DFT results

At the rVV10 level, MnPd2In [Fm-3m] shows a cell volume V of 267.9 Å³ and a number of formula units Z of 4.